Calculated properties

SrNiRhAs2 (P4/nmm)
functional: r2SCAN
unscreened free-electron (Drude) plasma energy: 3.64 eV
unscreened plasma energy (minimum over polarisation directions): 2.57 eV
lowest plasmon excitation energy: 15.63 eV
plasmonic quality factor −ε1/ε2 at 633 nm: 0.28
fraction of incident sunlight absorbed by an opaque specimen: 45 %
luminous transmittance T_lum for a 10 nm thin film: 37 %

Ag₃AsS₃ (C2/c)
functional: r2SCAN
energy above the convex hull: 0.0 meV per atom
E_coh per atom: 3.08 eV/atom
crystallographic density Dx: 5.39 g/cm^3
experimental value: density = 5.5 g/cm³ (xanthoconite)

AlGaIn₂As₄ (P4̄m2)
functional: LDA
lowest zone-center optical phonon frequency (negative if imaginary): 49.55 1/cm

Ag₂CaSrF₆ (P2₁/c)
functional: r2SCAN
elastic stiffness constant C44: 16.7 GPa
elastic stiffness constant C55: 10.0 GPa
elastic stiffness constant C66: 24.1 GPa
elastic stiffness constant C15: 1.8 GPa
elastic stiffness constant C25: 3.1 GPa
elastic stiffness constant C35: -2.4 GPa

Al₂EuGe (Pnma), (001) facet, Al-terminated, with EuGe beneath
functional: r2SCAN
scalar surface stress ½ Tr f (positive if tensile): 1.2 N/m

TaCu₂RbS₄ (Ama2)
functional: r2SCAN
energy above the convex hull: 0.0 meV per atom
E_coh per atom: 4.57 eV/atom
crystallographic density Dx: 4.43 g/cm^3
formation energy with SOC: -1.025 eV/atom

Be₂MgTe₃ (Cc), Ni_Mg defect, in the growth limit that most favours this defect
functional: r²SCAN+rVV10 with HSE06 band edges
defect formation energy ΔHD,q (q = +2, EF = EV): 0.85 eV
defect formation energy ΔHD,q (q = 0, EF = EV): 0.60 eV
defect formation energy ΔHD,q (q = -1, EF = EV): 2.07 eV
defect formation energy ΔHD,q (q = -2, EF = EV): 4.95 eV

La2SeS (Pmmn)
functional: r²SCAN+rVV10
minimum La–S interatomic distance: 2.92 Å
minimum La–Se interatomic distance: 2.99 Å

MnZnAc₂O₆ (C2/m)
functional: r²SCAN+U
electron DOS mass mde: 0.86 m0
effective density of states in the conduction band at room temperature: 2e+19 cm⁻³
spacing of the two lowest conduction bands in the spin channel of the CBM: 0.58 eV
hole effective mass: 1.2 m0
m*_DOS,h: 5.3 m0
valence-band effective DOS at room temperature: 3.1e+20 cm⁻³

RuTh₂Se (R3̄m)
functional: r²SCAN+rVV10
Ru quadrupolar coupling magnitude: 81.5 MHz
highest Ru NQR frequency: 24.4 MHz
electric field gradient (EFG) Vzz at selenium nuclei: 1.00 ×10²¹ V/m²
EFG asymmetry parameter η at the Se site: 0.00

Ti5S6Te4 (P3m1)
functional: r²SCAN+D3(BJ)
ΔEf: -1.28 eV/atom

Cr₂ScAgO₇ (C2)
functional: r²SCAN+U
Drude plasma frequency: 0.21 eV
Fermi velocity vF (rms): 0.92 ×10⁵ m/s
ωp,min: 0.15 eV
maximum Drude plasma frequency: 0.29 eV
resistivity scaling figure of merit ρλ for the best axis: 645 ×10⁻¹⁶ Ω m²
spin polarization P of the electric current: 100 %